{"formula": "tenorite (CuO)", "xc": "PBEsol with ACBN0's U's", "mean U of the most electronegative anion's p shell by ACBN0 [eV]": 3.1}